Simulation summary

Ag2PdPtS4 in P2/m, no. 10
functional: HSE06
theoretical min. direct gap: 1.44 eV
density: 6.68 g/cc

AgZnCl3 in C2/c
functional: r2SCAN+rVV10
nearest-neighbour Zn–Cl distance: 2.23 Å
nearest-neighbour Ag–Cl distance: 2.61 Å

Cs2MgGeTe4 in I-42m, no. 121
functional: r2SCAN
ΔE_f: -0.88 eV per atom

Zr2VFe3 in R-3m, no. 166, at 8 GPa
functional: PBEsol
net magnetic moment μ: 0.25 μB per atom

NaCaY2Mn2Zr2O12 in Cc, no. 9
functional: r2SCAN
remark: not an altermagnet
current spin polarization along the optimal direction: 0.00 %
maximum altermagnetic spin splitting: 0.00 eV
mean altermagnetic band splitting: 0.000 eV

Cu3MgFe2O8 in R-3m, no. 166
functional: r2SCAN+U
intraband plasma frequency: 1.45 eV
RMS Fermi velocity: 1.84 ×10⁵ m/s
figure of merit ρ_0λ: 45.9 ×10⁻¹⁶ Ω m²
smallest intraband plasma frequency: 1.29 eV
plasma frequency along the direction where it is highest: 1.72 eV
best-axis ρλ: 35.5 ×10⁻¹⁶ Ω m²

Th3N4 in R-3m
functional: r2SCAN
incompressibility: 155 GPa

CoAsP in P21/c, no. 14
functional: r2SCAN
E above hull: 0.0 meV atom⁻¹
cohesive energy E_c: 4.07 eV per atom
density: 6.46 g/cc

ordered Mg0.2Cd0.8O in I4/m, no. 87, +2% biaxial strain in the (100) plane
functional: HSE06
theoretical electronic band gap: 1.26 eV

LaMgZn2Ge2 in P-3m1, no. 164
functional: r2SCAN
germanium electric field gradient (V_zz): -3.13 ×10²¹ V/m²
EFG asymmetry (Ge): 0.00
size of the Ge NMR quadrupolar coupling C_Q: 14.8 MHz
highest Ge NQR frequency: 2.47 MHz

Nd3ZnO in Cmcm, (001) surface
functional: r2SCAN+rVV10
surface energy per unit area: 1.30 J/m²

Ti2FeGa2 in I41/amd, no. 141
functional: r2SCAN
volume-normalised absorption cross-section of a small spherical particle in water over 400–700 nm: 12 μm²/μm³
volume-normalised absorption cross-section of a small spherical particle in water over 700–1350 nm: 3.1 μm²/μm³

Ti2NbV in Imm2
functional: r2SCAN
G-modulus: 35 GPa
Young's modulus (Y): 96 GPa

CaSb3 in C2/m, no. 12
functional: r2SCAN+rVV10
imaginary part of the interband dielectric function at 3 eV: 19
imaginary part of the interband dielectric function at 5 eV: 7.9

ordered RhSn0.5Si0.5S in P21, no. 4, 2 + 2 superlattice
functional: PBEsol
ΔE_f: -0.59 eV per atom

NiGaO3 in P63/mmc, no. 194
functional: r2SCAN
ΔE_f: -1.46 eV per atom

WSe2 in P63/mmc, Mo migration by the interstitial mechanism, bulk 2H, charge +1, unpaired electrons: 5
functional: r2SCAN
E_mig within the (0 0 1) plane: 0.69 eV

RbGdHgS3 in Cmcm, no. 63
functional: r2SCAN+rVV10 shifted to the HSE06 gap
index of refraction along a at a wavelength of 589 nm: 2.43
index of refraction for b-polarized light (589 nm): 2.31
RI at 589 nm (along c): 2.54

Fm-3m Cs2GeF6(111) on P42/nmc ZrO2(101)
functional: r2SCAN+rVV10 with HSE06 band edges
VBM of Cs2GeF6 relative to ZrO2: -1.73 eV
CBM of Cs2GeF6 relative to ZrO2: 1.37 eV

Ti6Zn5Ga in Cmmm
functional: r2SCAN
μ_0M_s: 0.006 T
spin polarisation P(E_F): 5 %

Pd5CuBi2 in Pmma, no. 51
functional: r2SCAN
imaginary part of the interband dielectric function at 0.5 eV: 87
imaginary part of the interband dielectric function at 0.75 eV: 50
imaginary part of the interband dielectric function at 1 eV: 47
imaginary part of the interband dielectric function at 1.25 eV: 33
imaginary part of the interband dielectric function at 1.5 eV: 28
imaginary part of the interband dielectric function at 2 eV: 20

Hf2Ti3Zn3 in Pmmm, no. 47
functional: r2SCAN
nearest-neighbour Ti–Zn distance: 2.82 Å
nearest-neighbour Hf–Zn distance: 2.86 Å
nearest-neighbour Hf–Ti distance: 2.91 Å

Hf2N2Te in P63/mmc, no spin
functional: r2SCAN
ΔE_f: -1.63 eV per atom

Ba3Pt3Zn8 in Immm, no. 71
functional: r2SCAN
volume-normalised absorption cross-section of a small spherical particle in water over 400–700 nm: 24 μm²/μm³
volume-normalised absorption cross-section of a small spherical particle in water over 700–1350 nm: 6.3 μm²/μm³

Ti3MoCo2 in P-3m1, no. 164
functional: BEEF-vdW
remark: doubtful: it includes the strain energy of another functional's geometry
ΔE_f: -0.30 eV per atom

C6H8O4Zn in P-1, holes
functional: r2SCAN + spin-orbit coupling
remark: The holes are so heavy that they may hop rather than move in bands, which the calculation assumes
max. power factor/τ (T = 300 K): 4.5 ×10¹⁰ W/(m K² s)
max. power factor/τ (T = 600 K): 5.8 ×10¹⁰ W/(m K² s)
max. power factor/τ (T = 900 K): 6.3 ×10¹⁰ W/(m K² s)

RhAu2Zn2 in Cmmm
functional: r2SCAN
theoretical E_g (with SOC): 0.00 eV

TaSi2C3 in I-4m2, no. 119, (100) facet, 7.9 Å film
functional: r2SCAN
mean nearest-neighbor separation: 1.892 Å
separation of the film's two opposite outermost atomic planes: 6.576 Å
shortest nearest-neighbor distance: 1.792 Å

Ag2Hf(PO4)2 in P-3, no. 147
functional: r2SCAN
phosphorus electric field gradient (V_zz): -2.80 ×10²¹ V/m²
EFG asymmetry (P): 0.00

AlB2-type ThNi2
functional: r2SCAN
intraband plasma frequency: 4.62 eV
RMS Fermi velocity: 3.66 ×10⁵ m/s
figure of merit ρ_0λ: 9.44 ×10⁻¹⁶ Ω m²
smallest intraband plasma frequency: 4.54 eV
plasma frequency along the direction where it is highest: 4.79 eV
best-axis ρλ: 9.43 ×10⁻¹⁶ Ω m²

BaCuMnS3 in Cmcm, no. 63
functional: r2SCAN
worst-axis ρ_0λ: 61.9 ×10⁻¹⁶ Ω m²
charge-current spin polarization P_j: 99 %

Na3YBr6 in P21/c
functional: HSE06
theoretical electronic band gap: 5.54 eV